Simulation summary

MnNb2Zr in P4/mmm, No. 123, +4.5% uniaxial deformation along [110] by HSE06 => computed Eg 0.00 eV